Calculated properties

We ran r²SCAN+rVV10 on the Ca<sub>2</sub>Si(001)/Ca<sub>2</sub>Ge(001) interface and found that its interfacial work of separation is 1.67 J/m2, its shortest nearest-neighbour distance across the interface is 2.97 angstrom and its interface dipole barrier is -0.0433 eV. We ran r2SCAN on La3NiSn2 (space group Pnma) and found that its magnetic moment at the Ni site is -0.04 μ_B.